DFT results

According to r²SCAN, harmonic, TiNi₈Ga₃ (Pm, No. 6) has a S_vib(298 K, r2SCAN) of 353 J/(mol K), a maximum Γ-point phonon frequency ω_max (r²SCAN, no non-analytic term correction) of 284 cm-1, a most negative vibrational frequency with the r2SCAN meta-GGA (0 if all frequencies are real) of 0 cm-1, a r2SCAN frequency of the lowest optical mode at Γ (negative values denote imaginary frequencies) of 83 cm-1, a ⟨ωph⟩ (r2SCAN) of 191 cm-1 and an E_ZPE (r2SCAN) of 35.4 meV atom⁻¹.

According to DFT (r2SCAN), Bi₂ZrF₁₁ (Ibam, No. 72) has an E_hull of 83 meV atom⁻¹, a cohesive energy of 4.32 eV per atom, a DOS at the Fermi level of 0.23 per eV per atom, a Sommerfeld parameter γ from the bare DOS at EF of 7.4 mJ/(mol K²), a ρ of 5.43 g/cc and a heat of formation with spin-orbit effects included of -2.810 eV per atom.

At the PBEsol+DMFT level, NiPtLi₁₂ (P2/m, No. 10) shows an electronic heat capacity coefficient of 13.90 mJ/(mol K²).

At the DFT (r2SCAN) level, Ta4GaGeC2 (P-6m2) shows an E_hull of 23 meV atom⁻¹, a cohesive energy of 7.26 eV per atom, a DOS at the Fermi level of 0.34 per eV per atom, a Sommerfeld parameter γ from the bare DOS at EF of 6.40 mJ/(mol K²), a ρ of 13.04 g/cc and a heat of formation with spin-orbit effects included of -0.545 eV per atom.

According to r²SCAN+rVV10, Sr₂ZnAsP (Cmc2₁, No. 36) has a vibrational entropy S_vib at T = 50 K of 21.0 J/(mol K), a vibrational entropy S_vib at T = 100 K of 66.0 J/(mol K), a vibrational entropy S_vib at T = 200 K of 136.0 J/(mol K), a vibrational entropy S_vib at T = 298 K of 182.0 J/(mol K), a vibrational entropy S_vib at T = 600 K of 267.0 J/(mol K) and a vibrational entropy S_vib at T = 1000 K of 330.0 J/(mol K).

According to r²SCAN+U, Ca₂TaMoO₆ (P2₁/c, No. 14) has an isochoric heat capacity CV at T = 50 K of 25 J/(mol K), an isochoric heat capacity CV at T = 100 K of 81 J/(mol K), an isochoric heat capacity CV at T = 200 K of 158 J/(mol K), an isochoric heat capacity CV at T = 298 K of 196 J/(mol K), an isochoric heat capacity CV at T = 600 K of 233 J/(mol K) and an isochoric heat capacity CV at T = 1000 K of 243 J/(mol K).

At the r²SCAN+rVV10 level, AgGaSiSe₄ (I4̄, No. 82) shows a vibrational entropy S_vib at T = 50 K of 42.0 J/(mol K), a vibrational entropy S_vib at T = 100 K of 102.2 J/(mol K), a vibrational entropy S_vib at T = 200 K of 193.2 J/(mol K), a vibrational entropy S_vib at T = 298 K of 254.8 J/(mol K), a vibrational entropy S_vib at T = 600 K of 371.7 J/(mol K) and a vibrational entropy S_vib at T = 1000 K of 459.9 J/(mol K).

According to r²SCAN+rVV10, amorphous Ge₃₀Te₂₈Se₄₂ (at.%) (remark: a learned potential made the glass) has a vibrational entropy (300 K) of 5.17 k_B per atom and an E_ZPE of 25.1 meV atom⁻¹.

According to r²SCAN+U+rVV10, CrAmI₆ (C2/m, No. 12) has an E_hull of 68 meV atom⁻¹, a DOS at the Fermi level of 0.11 per eV per atom, a Sommerfeld parameter γ from the bare DOS at EF of 2.16 mJ/(mol K²), a ρ of 5.41 g/cc and a heat of formation with spin-orbit effects included of -0.892 eV per atom.

At the harmonic phonons (r²SCAN+U, with PBEsol+U's Born charges) level, double perovskite Ba2MnWO6 (Fm-3m) shows an upper limit over lower limit of the lowest-frequency gap in the r2SCAN+U phonon spectrum (set to 1 without a gap) of 1.04, a zero-point vibrational energy (ZPVE) calculated with r2SCAN+U of 54.5 meV atom⁻¹, a lattice vibrational entropy at 298 K from r²SCAN+U harmonic phonons of 250 J/(mol K), a phonon heat capacity at 298 K in the harmonic approximation (r2SCAN+U) of 205 J/(mol K) and a wavenumber of the octahedral tilting phonon from r2SCAN with a Hubbard U correction (negative when imaginary) of 88 cm-1.

According to DFT (r2SCAN), Mg₃InSn₂ (Cmmm, No. 65) has an E_hull of 93 meV atom⁻¹, a cohesive energy of 2.44 eV per atom, a DOS at the Fermi level of 0.39 per eV per atom, a Sommerfeld parameter γ from the bare DOS at EF of 5.46 mJ/(mol K²), a ρ of 5.08 g/cc and a heat of formation with spin-orbit effects included of -0.102 eV per atom.

According to DFT (r2SCAN), NiSi₃P₃ (P2₁, No. 4) has an E_hull of 76 meV atom⁻¹, a cohesive energy of 4.33 eV per atom, a DOS at the Fermi level of 0.33 per eV per atom, a Sommerfeld parameter γ from the bare DOS at EF of 5.46 mJ/(mol K²) and a ρ of 3.52 g/cc.